r2SCAN meta-GGA run on KLi2F3 (Immm) finished: volume of the conventional unit cell (12 atoms) = 135.8 Å³
HSE06 hybrid DFT run on GaAl2N3 (I-4m2) finished: volume of the conventional unit cell (Z = 2) = 128.6 Å³, volume per atom = 10.72 Å³
HSE06 hybrid DFT run on Mg3ZnO4 (Cmmm) finished: volume of the conventional unit cell = 150.4 Å³, number of atoms in the cell = 16
MACE-MPA-0 (machine-learned potential) run on EuCuGe3 (I4mm) finished: volume of the conventional unit cell (10 atoms) = 201.1 Å³, volume per atom = 20.11 Å³
r2SCAN meta-GGA run on Au2O3 (gold sesquioxide) (Fdd2) finished: volume of the conventional unit cell = 531.2 Å³, number of atoms in the cell = 40
MACE-MPA-0+D3(BJ) (machine-learned potential) run on Al4In2PSb5 (Aem2) finished: volume of the conventional unit cell = 1389 Å³, number of formula units Z = 4
SevenNet-0 (machine-learned potential) run on Zn4SeTe3 (P4/mmm) finished: volume of the conventional unit cell (8 atoms) = 183.3 Å³, volume per atom = 22.91 Å³
r2SCAN+U run on KNiSbO4 (C2) finished: volume of the conventional unit cell = 410.8 Å³, number of atoms in the cell = 28
EAM (force field) run on hcp metallic silver finished: volume of the conventional unit cell = 34.43 Å³, number of atoms in the cell = 2
r2SCAN meta-GGA run on Nb4Ru5Ag (C2/m) finished: volume of the conventional unit cell (20 atoms) = 315.1 Å³
DFT-LDA run on Ni2AuIn (P4/mmm) finished: volume of the conventional unit cell (4 atoms) = 55.07 Å³
DFT (PBEsol) run on AlIn (Pmma) finished: volume of the conventional unit cell = 85.14 Å³, number of atoms in the cell = 4
DFT (PBE) run on CdSnSeTe (R3m) finished: volume of the conventional unit cell (hexagonal axes) = 342.1 Å³, number of atoms in the cell = 12
HSE06 hybrid DFT run on HfPtPdAu (I-4m2) finished: volume of the conventional unit cell (8 atoms) = 132.5 Å³
MACE-MPA-0 (machine-learned potential) run on LaPtSb (Cmcm) finished: volume of the conventional unit cell = 313.0 Å³, number of atoms in the cell = 12, volume per atom = 26.08 Å³
DFT (PBEsol) run on tetragonal tungstia (P4/nmm) finished: volume of the conventional unit cell (8 atoms) = 111.5 Å³
DFT (PBEsol) run on Mn2CSb (P6_3/mmc) finished: volume of the conventional unit cell = 101.2 Å³, number of formula units Z = 2, volume per atom = 12.66 Å³
DFT (PBEsol) run on CdZnSeS (I212121) finished: volume of the conventional unit cell = 384.0 Å³, number of formula units Z = 4
r2SCAN+rVV10+SOC run on WAlN2 (P3m1) finished: volume of the conventional unit cell = 44.02 Å³, number of atoms in the cell = 4
r2SCAN+rVV10 run on MgPdF6 (R-3) finished: volume of the conventional unit cell (hexagonal axes, 24 atoms) = 278.4 Å³
MACE-MPA-0 (a learned potential that was trained on PBE), at its own relaxed structure and not DFT's run on PdGa (P213) finished: volume of the conventional unit cell (8 atoms) = 121.4 Å³, volume per atom = 15.18 Å³
PET-OMat-S+D3(BJ) (machine-learned potential) run on rh-diindium trioxide finished: volume of the conventional unit cell (hexagonal axes, Z = 6) = 391.2 Å³
DFT (PBEsol) run on Li5SnGe (R3m) finished: volume of the conventional unit cell (hexagonal axes) = 337.1 Å³, number of atoms in the cell = 21, volume per atom = 16.05 Å³
r2SCAN+rVV10 run on RbKAuSb (Pmmn) finished: volume of the conventional unit cell = 555.4 Å³, number of formula units Z = 4